crystal; symmetry; system; theory; remark; result
Al1 In3 K4 P4; #6; -; DFT (r2SCAN); -; net magnetization 0.00 Bohr magnetons per atom
Cr1 Nb5 Ru4; #123; -; DFT (r2SCAN); -; mean imaginary part of the interband dielectric function from 800 to 2500 nm 52
Pd2Pt4Bi; C2/m; -; DFT (r2SCAN); -; "Pd 4d PDOS at EF (states/eV/Pd atom) 0.52; Pt 5d PDOS at EF (states/eV/Pt atom) 0.90; Bi 6s PDOS at EF (states/eV/Bi atom) 0.20; Bi 6p PDOS at EF (states/eV/Bi atom) 0.35"
Ba2 Be2 P4 U1; #12; -; DFT (r2SCAN); -; "worst-axis ρ0λ 228 ×10⁻¹⁶ Ω m²; current spin polarisation P 42 %"
glassy Ta0.76Co0.13W0.11; -; -; DFT (r2SCAN); a learned potential made the glass; "harmonic heat capacity at 100 K 0.111 J/g·K; harmonic heat capacity at 150 K 0.131 J/g·K; harmonic heat capacity at 200 K 0.139 J/g·K; harmonic heat capacity at 250 K 0.143 J/g·K; harmonic heat capacity at 300 K 0.145 J/g·K; harmonic heat capacity at 400 K 0.148 J/g·K"
calcium tellurite; #4; -; DFT (r2SCAN); -; energy offset between the first and second valence bands 0.19 eV
In1 Te4 Y5; #87; -; r2SCAN+rVV10; -; "ε2^inter(0.5 eV) 22; ε2^inter(0.75 eV) 9.3; ε2^inter(1 eV) 7.4; ε2^inter(1.25 eV) 12; ε2^inter(1.5 eV) 12; ε2^inter(2 eV) 9.6"
Ge2 Hf1 Pd7; #139; -; DFT (r2SCAN); -; bulk elastic modulus 169 GPa
N2 O3 Ti3; #63; interstitial titanium, μi fixed by the host's decomposition phases; r2SCAN with HSE06 band edges; further charges may be stable; "formation energy (charge +4, Fermi level at VBM) -5.75 eV; formation energy (charge +3, Fermi level at VBM) -3.90 eV; formation energy (charge +2, Fermi level at VBM) -1.84 eV"
Al1 As4 In5 P2; #99; +2% axial strain in the [110] direction; WC; -; calculated band-gap energy 0.00 eV
tolovkite (IrSbS); #198; -; DFT (r2SCAN); -; "average Bader volume of Ir 19.0 Å3; average Bader volume of Sb 19.0 Å3; average Bader volume of S 18.0 Å3"
Ir1 La2 Rh1; #38; -; DFT (r2SCAN); -; "La 5d PDOS at EF (states/eV/La atom) 0.21; La 4f PDOS at EF (states/eV/La atom) 0.023; Rh 4d PDOS at EF (states/eV/Rh atom) 0.15; Ir 5d PDOS at EF (states/eV/Ir atom) 0.14"
N4 V1 Zr4; #87; -; DFT (r2SCAN); -; "principal EFG component Vzz at the Zr site -2.79 ×10²¹ V/m²; asymmetry parameter η of the Zr EFG tensor 0.11; magnitude of the Zr quadrupole coupling constant 11.9 MHz; highest-frequency Zr NQR line 3.55 MHz; principal EFG component Vzz at the V site -2.50 ×10²¹ V/m²; asymmetry parameter η of the V EFG tensor 0.00"
Ag2 Ca1 Mg3; #191; -; DFT (r2SCAN); -; "Ag 4d PDOS per atom integrated over occupied states 9.9; occupied Ag 4d band center relative to the Fermi level -5.20 eV"
Al1 B1 N1 P1; #26; -1.5% (100) biaxial strain; DFT (r2SCAN); without LO-TO splitting; top zone-centre optical mode 910 cm-1
V4As2N; Pbam; -; DFT (r2SCAN); -; formation enthalpy -0.75 eV atom⁻¹